Computed values

[r2SCAN+rVV10] Sn3SbO4F3 in #146: volume of the conventional unit cell (hexagonal axes) = 563.3 Å³, number of atoms in the cell = 33, volume per atom = 17.07 Å³